First-principles data

Task: estimate the r²SCAN result for a monoclinic Cu3AsSe2S2(101) slab (No. 5).
Answer: adsorption energy of whole CH4 in r2SCAN -0.08 eV